DFT results

Task: estimate the r2SCAN+rVV10 result for K$_3$La$_3$ZrS$_8$ (space group #166).
Answer: magnitude of e²qQ/h at the La site 43.1 MHz, highest pure quadrupole resonance frequency of lanthanum 9.19 MHz, principal EFG component V$_{zz}$ at the Zr site 1.19 ×10²¹ V/m², electric field gradient asymmetry η at the zirconium nucleus 0.00, magnitude of e²qQ/h at the Zr site 5.06 MHz and highest pure quadrupole resonance frequency of zirconium 1.52 MHz